Calculated properties

r2SCAN's bands fitted to HSE06's (with spin-orbit coupling) gives La2GeS (I41/amd) (temperature: 300, bands: hse06, doping: 20) a band gap of the bands used, in HSE06 with spin-orbit coupling, negative for an overlap of -0.28 eV.